Crystal; Space group; Theory; Result
monoclinic CrVS₄; C2, no. 5; r2SCAN+rVV10; "V_zz at the Cr nucleus 2.67 ×10²¹ V/m²; Cr quadrupolar asymmetry parameter η_Q 0.36; Cr quadrupolar coupling magnitude 9.67 MHz; highest nuclear quadrupole resonance frequency of chromium 4.93 MHz; V_zz at the V nucleus -3.45 ×10²¹ V/m²; V quadrupolar asymmetry parameter η_Q 0.67"
monoclinic GaRuO₄; P2₁/c, no. 14; r2SCAN meta-GGA; "V_zz at the Ga nucleus 2.38 ×10²¹ V/m²; Ga quadrupolar asymmetry parameter η_Q 0.34; Ga quadrupolar coupling magnitude 9.85 MHz; highest nuclear quadrupole resonance frequency of gallium 5.02 MHz; V_zz at the Ru nucleus -5.68 ×10²¹ V/m²; Ru quadrupolar asymmetry parameter η_Q 0.75"
tetragonal La₂ZnAs₄; I4̄m2, no. 119; r2SCAN meta-GGA; "V_zz at the La nucleus -6.30 ×10²¹ V/m²; La quadrupolar asymmetry parameter η_Q 0.87; La quadrupolar coupling magnitude 31.4 MHz; highest nuclear quadrupole resonance frequency of lanthanum 6.18 MHz; V_zz at the Zn nucleus -0.11 ×10²¹ V/m²; Zn quadrupolar asymmetry parameter η_Q 0.00"
trigonal CaLaCu₂Ga₂; P3̄m1, no. 164; r2SCAN meta-GGA; "V_zz at the Ca nucleus -1.11 ×10²¹ V/m²; Ca quadrupolar asymmetry parameter η_Q 0.00; Ca quadrupolar coupling magnitude 1.10 MHz; highest nuclear quadrupole resonance frequency of calcium 0.236 MHz; V_zz at the La nucleus -4.49 ×10²¹ V/m²; La quadrupolar asymmetry parameter η_Q 0.00"
tetragonal Ni₄Ga₃Al; P4/mmm, no. 123; r2SCAN meta-GGA; "V_zz at the Al nucleus 0.43 ×10²¹ V/m²; Al quadrupolar asymmetry parameter η_Q 0.00; Al quadrupolar coupling magnitude 1.53 MHz; highest nuclear quadrupole resonance frequency of aluminum 0.460 MHz"
monoclinic Ba₃Cr₂O₈; C2, no. 5; r2SCAN+U; "V_zz at the Cr nucleus 8.50 ×10²¹ V/m²; Cr quadrupolar asymmetry parameter η_Q 0.43; Cr quadrupolar coupling magnitude 30.8 MHz; highest nuclear quadrupole resonance frequency of chromium 15.9 MHz"
Ba2In3Sn; Pmm2; r2SCAN meta-GGA; "V_zz at the Sn nucleus -9.88 ×10²¹ V/m²; Sn quadrupolar asymmetry parameter η_Q 0.33"
monoclinic C₄H₅CdN₃O₆; P2₁/c, no. 14; r2SCAN+rVV10; "V_zz at the Cd nucleus -3.53 ×10²¹ V/m²; Cd quadrupolar asymmetry parameter η_Q 0.88"
hexagonal CaPdCu₄; P6̄m2, no. 187; r2SCAN meta-GGA; "V_zz at the Ca nucleus 3.41 ×10²¹ V/m²; Ca quadrupolar asymmetry parameter η_Q 0.00; Ca quadrupolar coupling magnitude 3.37 MHz; highest nuclear quadrupole resonance frequency of calcium 0.722 MHz; V_zz at the Pd nucleus -6.88 ×10²¹ V/m²; Pd quadrupolar asymmetry parameter η_Q 0.00"
orthorhombic Sr₃ThTe₇; Imm2, no. 44; r2SCAN+rVV10; "V_zz at the Th nucleus 9.47 ×10²¹ V/m²; Th quadrupolar asymmetry parameter η_Q 0.51; Th quadrupolar coupling magnitude 712 MHz; highest nuclear quadrupole resonance frequency of thorium 204 MHz"
orthorhombic Sr₂Rh₂ZnIn; Ibam, no. 72; r2SCAN meta-GGA; "V_zz at the Zn nucleus 0.56 ×10²¹ V/m²; Zn quadrupolar asymmetry parameter η_Q 0.00; Zn quadrupolar coupling magnitude 1.67 MHz; highest nuclear quadrupole resonance frequency of zinc 0.500 MHz; V_zz at the In nucleus 2.08 ×10²¹ V/m²; In quadrupolar asymmetry parameter η_Q 0.55"
monoclinic KTlSe; P2₁/m, no. 11; r2SCAN+rVV10; "V_zz at the K nucleus -1.21 ×10²¹ V/m²; K quadrupolar asymmetry parameter η_Q 0.42; K quadrupolar coupling magnitude 1.77 MHz; highest nuclear quadrupole resonance frequency of potassium 0.911 MHz; V_zz at the Tl nucleus -11.5 ×10²¹ V/m²; Tl quadrupolar asymmetry parameter η_Q 0.26"
hexagonal CaMnAl₉; P6₃/mmc, no. 194; r2SCAN meta-GGA; "V_zz at the Ca nucleus -0.87 ×10²¹ V/m²; Ca quadrupolar asymmetry parameter η_Q 0.00; Ca quadrupolar coupling magnitude 0.862 MHz; highest nuclear quadrupole resonance frequency of calcium 0.185 MHz; V_zz at the Mn nucleus -2.73 ×10²¹ V/m²; Mn quadrupolar asymmetry parameter η_Q 0.00"
orthorhombic NbV₂Si₆; C222, no. 21; r2SCAN meta-GGA; "V_zz at the Nb nucleus -3.57 ×10²¹ V/m²; Nb quadrupolar asymmetry parameter η_Q 0.21; Nb quadrupolar coupling magnitude 27.7 MHz; highest nuclear quadrupole resonance frequency of niobium 4.59 MHz; V_zz at the V nucleus -2.17 ×10²¹ V/m²; V quadrupolar asymmetry parameter η_Q 0.88"
orthorhombic CaSn₃Se₄; Cmmm, no. 65; r2SCAN+rVV10; "V_zz at the Ca nucleus -0.08 ×10²¹ V/m²; Ca quadrupolar coupling magnitude 0.081 MHz; highest nuclear quadrupole resonance frequency of calcium 0.017 MHz"
monoclinic RbAgHgCl₄; P2₁/m, no. 11; r2SCAN+rVV10; "V_zz at the Rb nucleus -2.47 ×10²¹ V/m²; Rb quadrupolar asymmetry parameter η_Q 0.55; Rb quadrupolar coupling magnitude 7.97 MHz; highest nuclear quadrupole resonance frequency of rubidium 4.18 MHz; V_zz at the Ag nucleus 6.60 ×10²¹ V/m²; Ag quadrupolar asymmetry parameter η_Q 0.23"
rhombohedral Sn₃(AsO₄)F₃; R3, no. 146; r2SCAN meta-GGA; "V_zz at the F nucleus 11.0 ×10²¹ V/m²; F quadrupolar asymmetry parameter η_Q 0.19"
monoclinic Rb₃SiS₃; C2/m, no. 12; r2SCAN+rVV10; "V_zz at the Si nucleus -2.43 ×10²¹ V/m²; Si quadrupolar asymmetry parameter η_Q 0.01"
CsLiNpBr6; P-31c; r2SCAN+U; "V_zz at the Cs nucleus -5.06 ×10²¹ V/m²; Cs quadrupolar asymmetry parameter η_Q 0.00; Cs quadrupolar coupling magnitude 0.420 MHz; highest nuclear quadrupole resonance frequency of cesium 0.090 MHz; V_zz at the Li nucleus 0.00 ×10²¹ V/m²; V_zz at the Br nucleus 10.7 ×10²¹ V/m²"
rhombohedral GaSi₂HS; R3m, no. 160; r2SCAN+rVV10; "V_zz at the Ga nucleus -9.19 ×10²¹ V/m²; Ga quadrupolar asymmetry parameter η_Q 0.00; Ga quadrupolar coupling magnitude 38.0 MHz; highest nuclear quadrupole resonance frequency of gallium 19.0 MHz; V_zz at the H nucleus 1.38 ×10²¹ V/m²; H quadrupolar asymmetry parameter η_Q 0.00"
monoclinic Y₂NiPdO₆; C2/m, no. 12; r2SCAN+U; "V_zz at the Y nucleus -9.33 ×10²¹ V/m²; Y quadrupolar asymmetry parameter η_Q 0.64; V_zz at the Ni nucleus 4.79 ×10²¹ V/m²; Ni quadrupolar asymmetry parameter η_Q 0.09; Ni quadrupolar coupling magnitude 18.8 MHz; highest nuclear quadrupole resonance frequency of nickel 9.40 MHz"
triclinic C₇H₁₄Cl₂N₆OS₂; P1̄, no. 2; r2SCAN+rVV10; "V_zz at the O nucleus -15.1 ×10²¹ V/m²; O quadrupolar asymmetry parameter η_Q 0.99; O quadrupolar coupling magnitude 9.35 MHz; highest nuclear quadrupole resonance frequency of oxygen 2.48 MHz"
Ba2Sr3CaS6; C2/m; r2SCAN+rVV10; "V_zz at the Ba nucleus 0.34 ×10²¹ V/m²; Ba quadrupolar asymmetry parameter η_Q 0.57; Ba quadrupolar coupling magnitude 1.94 MHz; highest nuclear quadrupole resonance frequency of barium 1.02 MHz; V_zz at the Ca nucleus -0.53 ×10²¹ V/m²; Ca quadrupolar asymmetry parameter η_Q 0.52"
orthorhombic Pt₂SnBi; Pmmn, no. 59; r2SCAN meta-GGA; "V_zz at the Sn nucleus 6.73 ×10²¹ V/m²; Sn quadrupolar asymmetry parameter η_Q 0.11; V_zz at the Bi nucleus -6.08 ×10²¹ V/m²; Bi quadrupolar asymmetry parameter η_Q 0.91; Bi quadrupolar coupling magnitude 62.1 MHz; highest nuclear quadrupole resonance frequency of bismuth 9.62 MHz"